Computed values

r2SCAN+rVV10 and r2SCAN gives Ag2In2SSe3 (space group C2, No. 5) a maximum longitudinal piezoelectric stress coefficient of 0.33 C/m2, a longitudinal piezoelectric d constant maximised over direction of 9.8 pC/N, a largest longitudinal piezoelectric voltage constant of 97.0 mV m/N, a maximum thickness-mode electromechanical coupling coefficient k_t² of 1.7 %, a maximum thickness-shear-mode (TSM) coupling coefficient k² of 4.3 % and a maximum effective transverse piezoelectric stress constant of a clamped thin film of 0.42 C/m2.